DFT results

1. TiTcP in Pnma: GGA-PBE cell volume V (Z = 4) 170.3 Å³
2. Ga2ScB3As6 in P3m1: LDA unit cell volume (12 atoms) 194.1 Å³
3. orthorhombic platinum monosilicide in Pnma: GGA-PBEsol unit cell volume (8 atoms) 118.8 Å³
4. chalcopyrite copper gallium selenide: r²SCAN unit cell volume (Z = 4) 349.0 Å³
5. barium radium palladium oxide (BaRaPdO3) in C2/c: HISS volume of the conventional unit cell 429.1 Å³, number of atoms in the cell 24
6. Co-Ni-Ag-Al compound Co6Ni2AgAl6 in Fmmm: GGA-PBEsol unit cell volume 716.0 Å³, number of atoms in the cell 60
7. copper bismuth tungsten oxide (CuBiW2O8) in P1: r²SCAN unit cell volume 159.8 Å³, number of atoms in the cell 12
8. hafnium telluride (Hf3Te2) in I4/mmm: HSE06+D3(BJ) unit cell volume 227.8 Å³, number of formula units Z 2
9. Ba3ScAlO6 in Cmcm: SevenNet-l3i5 (machine-learned potential) unit cell volume 713.8 Å³, number of formula units Z 4
10. W2GeSi3 in P4/nmm: TM unit-cell volume 164.2 Å³, number of atoms in the cell 12
11. elemental selenium in P3121: revPBE+D3(BJ) unit cell volume 69.28 Å³, number of atoms in the cell 3
12. spinel FeV2O4: PBE0 volume of the conventional unit cell (Z = 8) 607.0 Å³, volume per atom 10.84 Å³